Task: estimate the r2SCAN+U result for CoMnF6 in P-1.
Answer: lead of the best altermagnetic order over the best other -77.1 meV per magnetic atom

Task: estimate the DFT (r2SCAN) result for orthorhombic ScFeSi in Pnma.
Answer: lead of the best altermagnetic order over the best other -1.1 meV per magnetic atom

Task: estimate the DFT (r2SCAN) result for tetragonal MnFe2IrB2 in I4_1md.
Answer: lead of the best altermagnetic order over the best other -1.2 meV per magnetic atom